DFT results

HSE06 predicts that the P-C pair (P_{Si}–C_{O}) in low quartz (silica) has a (+/0) charge transition level above the VBM of 3.22 eV.